Simulation summary

crystal	space group	system	theory	surface energy per unit area [J m⁻²]
(010) HfTi2Nb3 surface	C2/m	-	DFT-PBEsol	2.04
(001) Hf2Ga surface	I4/mcm	-	DFT (r2SCAN)	2.07
(100) La2Zn2O5 surface	Pnma	-	DFT (r2SCAN)	0.82
Sc2O	P-3m1	(01-11) surface	r²SCAN+rVV10	1.28